First-principles data

Formula	Symmetry	Theory	Highest zone-centre vibrational frequency including the LO shift [cm-1]	Largest principal refractive index
FeV3O8	P1	r2SCAN+U, with HSE06's ε∞	859	2.80